First-principles data

cubic MgAl3O [No. 221] by HSE06 → conventional cell volume (Z = 1) 80.47 Å³
rhombohedral Be3CdS3Se [No. 160] by PBEsol → conventional cell volume (hexagonal axes) 409.8 Å³, number of atoms in the cell 24, volume per atom 17.07 Å³
wurtzite aluminum arsenide by MACE-MPA-0 (machine-learned potential) → conventional cell volume 94.04 Å³, number of formula units Z 2, volume per atom 23.51 Å³
monoclinic La3YAu4Pb4 [No. 12] by BEEF-vdW → conventional cell volume (Z = 2) 671.5 Å³
rhombohedral Rb2BrI [No. 166] by optB88-vdW → conventional cell volume (hexagonal axes, 12 atoms) 538.7 Å³
trigonal Pd2In3 [No. 164] by vdW-DF3-opt2 → conventional cell volume (Z = 1) 100.5 Å³
double perovskite tricalcium tungstate by r2SCAN+U → conventional cell volume (20 atoms) 257.0 Å³, volume per atom 12.85 Å³
alpha-quartz SiO2 [P3221] by non-SCC DFTB (tight binding) → conventional cell volume 110.7 Å³, number of formula units Z 3, volume per atom 12.30 Å³